## CrAl10 in Fd-3m, #227
r2SCAN+SOC results
orbital moments (spins along a, Cr): -0.007 μB

## VO in Pmmn, #59
r2SCAN+SOC results
orbital moments (spins along a, V): -0.023 μB
orbital moments (spins along b, V): -0.024 μB

## Gd2GeBr2 in P-3m1, #164
r2SCAN+SOC results
orbital moments (spins along a, Gd): 0.009 μB

## ZrFeGe2 in P4/nmm, #129
r2SCAN+SOC results
orbital moments (spins along c, Zr): -0.001 μB

## CrCo2Ir in P4/mmm, #123
r2SCAN+SOC results
orbital moments (spins along c, Cr): 0.026 μB
orbital moments (spins along c, Co): 0.083 μB
orbital moments (spins along a, Cr): 0.004 μB
orbital moments (spins along a, Co): 0.081 μB

## Zr3Co2In2 in Cmmm, #65
r2SCAN+SOC results
orbital moments (spins along b, Co): 0.049 μB

## WCr2Rh9 in R3m, #160
r2SCAN+SOC results
orbital moments (spins along c, W): -0.007 μB
orbital moments (spins along a, W): -0.006 μB

## Mn2CoSi in I4/mmm, #139
r2SCAN+SOC results
orbital moments (spins along c, Co): 0.028 μB

## FeBrCl2 in Imma, #74
r2SCAN+SOC results
orbital moments (spins along [1 0 0.03], Cl): 0.003 μB

## SrCr2B6 in Immm
r2SCAN+SOC results
orbital moments (spins along c, Cr): -0.008 μB

## Mn5Ir in Amm2, #38
r2SCAN+SOC results
orbital moments (spins along c, Ir): -0.009 μB

## CrMn2Pt in I4/mmm, #139
r2SCAN+SOC results
orbital moments (spins along c, Cr): 0.007 μB
orbital moments (spins along a, Cr): -0.005 μB

## low-temperature phase MnBi
r2SCAN+SOC results
orbital moments (spins along c, Mn): 0.055 μB
orbital moments (spins along a, Mn): 0.084 μB

## AgMnF4 in I41md, #109
r2SCAN+SOC results
orbital moments (spins along c, Ag): 0.007 μB
orbital moments (spins along a, Ag): 0.008 μB

## MgVO2 in Fd-3m
r2SCAN+SOC results
orbital moments (spins along c, V): -0.022 μB
orbital moments (spins along a, V): -0.023 μB

## MnPt3Te8 in R-3m, #166
r2SCAN+SOC results
orbital moments (spins along c, Mn): 0.037 μB
orbital moments (spins along a, Mn): 0.039 μB